Computed values

formula & space group & system & functional & result \\
\hline
BaAuVTe3 & P21/m & - & r2SCAN+rVV10 & absolute value of the nuclear quadrupole coupling constant of vanadium 4.79 MHz; frequency of the uppermost V NQR line 1.01 MHz \\
cesium nitrite & Imm2, #44 & - & HSE06 & calculated smallest direct gap 4.585 eV \\
Sc2Ge2O7 & Fd-3m & - & rigid-ion Morse (force field) & volume 10.4 Å³/atom \\
DyAuAl & Pnma, #62 & - & r²SCAN & hyperbolic window width 0.00 eV; average interband contribution to Im(ε) in the 800–2500 nm range 33 \\
ScIr4Ge2 & P4_2/mnm, #136 & - & r²SCAN & real permittivity ε′ at 633 nm 6.2; ε2 at 633 nm 28 \\
FeCo7 & Im-3m, #229 & double counting: fixed, bands: pbesol, kelvin: 600 & PBEsol+DMFT at 600 K with a fixed double counting & share of the density of states projected onto magnetic ions at the poorer gap edge in dynamical mean-field theory (0 if there is no gap or a wide band sets it) 0.00 % \\
C14 TaV2 & - & - & r²SCAN & 400–700 nm absorption cross section per volume of a sphere in water in the small-particle limit 9.2 μm²/μm³; 700–1350 nm absorption cross section per volume of a sphere in water in the small-particle limit 3.1 μm²/μm³ \\
GdMg2Ru & Cmcm, #63 & - & r²SCAN & volume 21.5 Å³/atom \\
TiNb14Mo & Cmmm, #65 & - & r²SCAN & absolute value of the nuclear quadrupole coupling constant of molybdenum 0.616 MHz; frequency of the uppermost Mo NQR line 0.184 MHz \\
BaCa4Mg & P4/mmm, #123 & - & r²SCAN & absorptive part of the interband relative permittivity at 3 eV 3.3; absorptive part of the interband relative permittivity at 5 eV 3.0 \\
GdRu3B2 & P6/mmm, #191 & - & r²SCAN & formation energy -0.48 eV atom⁻¹ \\
AgMo6Se6 & C2/m, #12 & - & r2SCAN+rVV10 & absorptive part of the interband relative permittivity at 3 eV 14; absorptive part of the interband relative permittivity at 5 eV 13 \\